Simulation summary

1. tetragonal Pt4Co (space group #87): MEAM (force field) lowest optical phonon at the zone centre (negative if imaginary) 110.6 cm⁻¹
2. rhombohedral Cu2Sb3 (space group #167): DFT-r2SCAN mean interband ε2 from 800 to 2500 nm 80
3. tetragonal SnInAu (space group #131): DFT-r2SCAN colour CIELAB (L*) 89, colour CIELAB (a*) -2, colour CIELAB (b*) 4, colour CIELAB (C*) 5
4. Pm-3m TiIr3(100) on I4/mmm VNi3(001): r2SCAN+rVV10 work of separation 5.90 J/m², shortest distance across 2.34 Å, contact potential 0.34 eV
5. titanium(0001) on a potassium oxide (111) substrate, coincidence cell 2: r2SCAN+rVV10 (remark: this method failed a lab check: work of separation) work of separation 0.440 J/m²
6. Heusler AlNbNi2: DFT-PBE net moment 0.00 μB/atom
7. cubic InCo7 (space group #225), in the unit cell of Rh7In: DFT-r2SCAN net moment 1.60 μB/atom
8. monoclinic CdCN3H6Br3 (guanidinium tribromocadmate) (space group #15), positive charge carriers (holes): r2SCAN with spin–orbit coupling Seebeck coefficient at 900 K (doping 1e+18 per cm³) 779 μV/K, Seebeck coefficient at 900 K (doping 1e+19 per cm³) 580 μV/K, Seebeck coefficient at 900 K (doping 1e+20 per cm³) 382 μV/K, Seebeck coefficient at 900 K (doping 1e+21 per cm³) 181 μV/K